Computed values

Fr₂FeCl₆ (Fm3̄m) / r2SCAN+U+rVV10 / computed E_g (insulating spin channel): 2.20 eV
Ba₄GeP (I4₁/amd) / r2SCAN meta-GGA / computed E_g (insulating spin channel): 0.67 eV
PbY2IrO8 (Cmmm) / r2SCAN meta-GGA / computed E_g (insulating spin channel): 0.38 eV
K2NiF4-type Sr₂FeO₄ / r2SCAN+U / computed E_g (insulating spin channel): 1.52 eV
Sr₃AcMn₂O₈ (Amm2) / r2SCAN+U / computed E_g (insulating spin channel): 3.39 eV
Eu₆RuO₁₂ (R3̄) / r2SCAN meta-GGA / computed E_g (insulating spin channel): 2.31 eV
Ag₃RuBr₇ (Cm) / r2SCAN+rVV10 / computed E_g (insulating spin channel): 1.35 eV
Rb₃CeF₈ (I4/mmm) / r2SCAN meta-GGA / computed E_g (insulating spin channel): 3.36 eV
K3Ca2HfO6 (C2/m) / r2SCAN meta-GGA / computed E_g (insulating spin channel): 5.14 eV